trirutile nickel(II) antimonate by r²SCAN+U → Curie Weiss temperature -20 K
Cs3Cu2O4 (Cmcm, No. 63) by r2SCAN meta-GGA → Curie Weiss temperature -7.8 K
Sr3CuNb2O9 (C2/m) by r²SCAN+U → Curie Weiss temperature -8.9 K
MnGa2I2Cl6 (C2/m) by r²SCAN+U+rVV10 → Curie Weiss temperature -1.1 K
Na2CdNiF6 (P21/c) by r²SCAN+U → Curie Weiss temperature -3.9 K
double perovskite Ca2MgIrO6 by r2SCAN meta-GGA → Curie Weiss temperature -278 K
Ba3RhO6 (C2/m) by r2SCAN meta-GGA → Curie Weiss temperature -103 K
NaGd(SO4)2 (P21/m) by r2SCAN meta-GGA → Curie Weiss temperature -0.53 K